formula, space group, functional, result
CuAu-I AlInAs2, -, GGA-PBE, volume of the unit cell 105.9 Å³; number of atoms in the cell 4
tetragonal V2MnMo, P4/mmm, GGA-PBEsol, volume of the unit cell (4 atoms) 51.18 Å³; volume per atom 12.79 Å³
GaO, Imm2, vdW-DF2, cell volume (Z = 4) 134.9 Å³
hexagonal Zr4SiP3, P-6m2, GGA-PBEsol, cell volume (8 atoms) 147.7 Å³; volume per atom 18.46 Å³
PdGaAl, F-43m, r2SCAN meta-GGA, cell volume 205.5 Å³; number of atoms in the cell 12
cubic CaIn5O8, F-43m, r2SCAN meta-GGA, cell volume V (Z = 4) 798.0 Å³
trigonal Li2Bi2Nb2O9, P-3c1, HSEsol, unit cell volume (Z = 2) 408.0 Å³
trigonal GaAlAs2, P3m1, SevenNet-0 (machine-learned potential), unit-cell volume 94.82 Å³; number of formula units Z 1
orthorhombic CsLaZnTe3, Cmcm, r2SCAN meta-GGA, cell volume V 953.8 Å³; number of formula units Z 4
rhombohedral AlSe, R3m, rev-vdW-DF2, unit cell volume (hexagonal axes) 301.0 Å³; number of formula units Z 6; volume per atom 25.08 Å³
MgCuAl, F-43m, GGA-PBEsol, unit cell volume (12 atoms) 210.8 Å³
orthorhombic Cs3RbOCl2, Immm, r2SCAN+rVV10, cell volume V 522.6 Å³; number of atoms in the cell 14
AgSnF6, P-1, GGA-PBEsol, cell volume V 121.4 Å³; number of formula units Z 1
Ta2RuNiSi2, R-3m, GGA-PBEsol, volume of the unit cell (hexagonal axes) 292.2 Å³; number of atoms in the cell 18
NaCl-type CdSe, -, r2SCAN+SOC, unit cell volume (8 atoms) 183.7 Å³
monoclinic RaAc2F8, C2/m, r2SCAN meta-GGA, conventional cell volume (Z = 2) 389.4 Å³